- ThMnAl (Imma): r²SCAN with spin-orbit coupling, self-consistent magnetic anisotropy constant K (r²SCAN, self-consistent) 0.82 MJ/m³, magnetocrystalline anisotropy energy (MAE) per magnetic atom from self-consistent r²SCAN calculations 0.320 meV